Within HSE06, Mg2GeO4 [R-3, rhombohedral] is found to have a computed direct gap E_g^dir of 5.29 eV, a computed SOC-corrected band gap of 5.27 eV, a density ρ of 3.29 g cm⁻³ and an E_compound − E_competing phases of 24 meV per atom. As measured, Mg2GeO4 (olivine, Pnma) has a density of 4.04 g/cm³. As measured, Mg2GeO4 (spinel, Fd-3m) has an optical gap of 5.1 eV (film, spectroscopic ellipsometry).
Pb8S3Se4Te [R3m, rhombohedral] was studied in r2SCAN, where its density ρ equals 7.861 g cm⁻³, its average nearest-neighbour interatomic distance equals 3.043 Å, its lattice parameter along the a axis equals 4.346 Å, its lattice constant c equals 85.13 Å and its avg. 1NN shell distance (Pb site) equals 3.064 Å.
KNiFe2Cl8 [C2/m] was studied in r2SCAN+U+rVV10, where its magnetization equals 0.27 T and its spin polarization at E_F equals -100 %.
Within r2SCAN, Ba4CaSc3Sb4 [I-42m, tetragonal] (remark: doubtful: the average over energy may be far from the value at the Fermi level itself, and can even change the other way) is found to have an electronic density of states near the Fermi level (within about 0.4 eV) of 1.033 states/eV per atom.
An Al_Zn center in Zn4O(AsO4)2 [P21/c, monoclinic] (4e site at (0.4, 0.02, 0.85), most favorable growth conditions for the defect) was studied in r2SCAN with HSE06 band edges, where its defect formation energy E^f for a mid-gap Fermi level equals -0.09 eV.
A Zr_La center in La4Al2O9 [P21/c, monoclinic] (Wyckoff position 4e at (0.47, 0.58, 0.19)) was studied in r2SCAN with HSE06 band edges, where its emission linewidth at room temperature for hole capture by the 0 charge state equals 0.71 eV.
A neutral W vacancy in TaW2Mo [Fm-3m] (32-atom cell, from the pure elements) was studied in HSE06 (remark: doubtful: it includes the strain energy of another functional's geometry), where its formation energy E_f equals 4.04 eV.
Within r2SCAN, Sc8P3NSe4 [R-3m, rhombohedral] is found to have an Im ε_inter at ħω = 3 eV of 7.0 and an Im ε_inter at ħω = 5 eV of 9.5.